First-principles data

Q: What does DFT (LDA) give for Hf2CO (I4_1/amd)?
A: The D(E) averaged from about 0.2 eV below to about 0.2 eV above EF is 0.281 states/eV per atom.

Q: What does DFT-r2SCAN give for TiNiPd2Pt2 (Pmc2_1)?
A: The ħω_p is 3.13 eV, the rms Fermi velocity ⟨v_F²⟩^(1/2) is 3.05 ×10⁵ m/s, the ρλ is 18.9 ×10⁻¹⁶ Ω m², the plasma frequency along the direction where it is lowest is 2.35 eV, the highest plasma frequency ωp in any direction is 3.93 eV and the electrical resistivity times electron mean free path (ρ·λ) for transport along the best axis is 13.7 ×10⁻¹⁶ Ω m².

Q: What does DFT-PBEsol give for BeHg3TeS3 (R3m) (under uniaxial strain of -0.8% in the [1-100] direction) (remark: without LO-TO splitting)?
A: The highest-frequency Γ mode without LO–TO splitting is 509 1/cm.

Task: estimate the DFT-r2SCAN result for Hf3Ni2Au3 (P-62m).
Answer: EFG Vzz (Hf) 9.28 ×10²¹ V/m², magnitude of e²qQ/h at the Hf site 756 MHz, EFG Vzz (Ni) 4.98 ×10²¹ V/m² and electric field gradient asymmetry η at the nickel nucleus 0.00

Q: What does HSE06 + spin-orbit coupling give for the InP/InAs heterojunction, coherently strained to (110)-oriented InP?
A: The conduction-band edge of InAs above that of InP is -0.397 eV, the valence-band edge of InP above that of InAs is -0.613 eV, the calculated Eg(InP) is 1.38 eV and the calculated Eg(InAs) is 0.375 eV.
As measured, the interface of InP with InAs has a conduction band offset of 0.5 eV (InP's edge is the higher).

Q: What does r²SCAN shifted to the HSE06 gap give for CuU3O10 (P-1)?
A: The RI (long-wavelength limit) is 2.11, the clamped-ion dielectric permittivity ε(∞) is 4.46, the index of refraction at 589 nm is 2.18, the Δn(λ → ∞) is 0.119, the optical birefringence at 589 nm is 0.160 and the νd is 21.

Q: What does DFT-r2SCAN give for ZrNiBN (P4/nmm)?
A: The real part of the relative permittivity at 633 nm is -1.0 and the imaginary part of the relative permittivity at 633 nm is 16.

Task: estimate the DFT-HSE06 result for Hg substituting for Na in NaAcPb2S4 (I4/mmm) (1 in 4).
Answer: calculated widest band gap in the vicinity of the Fermi level 0.566 eV and calculated HOMO-LUMO gap 0.000 eV